Calculated properties

TlCsGe<sub>2</sub>Te<sub>3</sub> in P2<sub>1</sub>3 / r2SCANh / calculated least direct gap 2.01 eV / calculated band gap with spin-orbit coupling 1.76 eV / density 5.44 g/cm³ / energy above competing phases 88 meV/atom
Eu(SO4)(OH) in P21/c / hybrid DFT (HSE06) / calculated least direct gap 3.07 eV
VTlCs<sub>2</sub>Br<sub>6</sub> in Fm-3m / hybrid DFT (HSE06) / calculated least direct gap 2.34 eV / calculated band gap with spin-orbit coupling 2.26 eV
RbNa2ScBr6 in R3, #146 / r2SCAN+rVV10 / calculated least direct gap 3.78 eV